Calculations on Hf2Ni2AlBi in I-42d, No. 122 with r²SCAN yield a largest thickness-shear coupling k² of 0.0 %, a maximum e_31,f of 0.08 C/m2 and a largest energy harvesting figure of merit e_31,f²/ε of 0.03 GPa.